Q: What does r²SCAN+rVV10 give for Y4Sb2TeSe (P2/m)?
A: The formation energy per atom is -1.61 eV atom⁻¹.

Task: estimate the r²SCAN result for AgGa₂In (P2₁/m).
Answer: formation energy per atom 0.08 eV atom⁻¹

Task: estimate the r²SCAN result for AlClInO (Pmmn).
Answer: formation energy per atom -1.89 eV atom⁻¹

Task: estimate the MS-PBEl result for HfZrMo2O10 (P-1) (remark: doubtful: it includes the strain energy of another functional's geometry).
Answer: formation energy per atom -2.51 eV atom⁻¹

Q: What does r²SCAN+U give for CaCl₆CsNp (P3̄1c)?
A: The formation energy per atom is -2.49 eV atom⁻¹.

Q: What does GGA-PBEsol give for LuZnPO (R-3m)?
A: The formation energy per atom is -1.87 eV atom⁻¹.

Q: What does MACE-MPA-0 (machine-learned potential) give for Cr₅Ni₃ (Cmmm)?
A: The formation energy per atom is 0.10 eV atom⁻¹.

Q: What does HSE give for Ag₅Eu₄Sr (P4/mmm)?
A: The formation energy per atom is -0.25 eV atom⁻¹.

Q: What does r²SCAN+rVV10 give for N₂S₂Y₂Zr (P2₁/c)?
A: The formation energy per atom is -2.17 eV atom⁻¹.

Task: estimate the r²SCAN result for Co₂Sn₂Ti (Pmmn).
Answer: formation energy per atom -0.21 eV atom⁻¹

Task: estimate the MS0 result for Ag₃AuSn₂ (P3̄m1).
Answer: formation energy per atom 0.04 eV atom⁻¹

Task: estimate the HSE result for Ti2AuC (R-3m).
Answer: formation energy per atom -0.75 eV atom⁻¹

Task: estimate the PET-OMat-S (machine-learned potential) result for HfMgZnZr (P4mm).
Answer: formation energy per atom -0.11 eV atom⁻¹

Task: estimate the r²SCAN result for rock-salt SeZr (Fm3̄m).
Answer: formation energy per atom -1.17 eV atom⁻¹

Q: What does r²SCAN give for CrMnCoGa (F-43m)?
A: The formation energy per atom is -0.20 eV atom⁻¹.

Task: estimate the LDA result for Ba3SiO5 (I4/mcm) (remark: doubtful: it includes the strain energy of another functional's geometry).
Answer: formation energy per atom -3.33 eV atom⁻¹